We ran DFT (r2SCAN) on CrHfGe [I4/mmm] and found that its mean ε2 over 800–2500 nm (interband only, no Drude term) is 28.
When ordered CdTe0.8S0.2 [R3m] (temperature: 300) is calculated with Boltzmann equation in PET-MAD, on a structure that the potential relaxed and DFT didn't, the off-diagonal share of the lattice thermal conductivity at 300 K in an MLIP-based BTE calculation is 5.00 %, the four-phonon scattering fraction for heat-carrying phonons at 300 K (BTE, MLIP) is 30.0 %, the mean free path above which phonons carry half of the heat at 300 K (Boltzmann transport, machine-learned potential) is 100.5 nm, the aa component of the lattice thermal conductivity tensor at 300 K (phonon Boltzmann equation, ML interatomic potential) is 2.72 W/m·K, the MLIP-BTE κl ∥ b at 300 K is 2.72 W/m·K and the κL,c(300 K) from MLIP + phonon BTE is 3.07 W/m·K.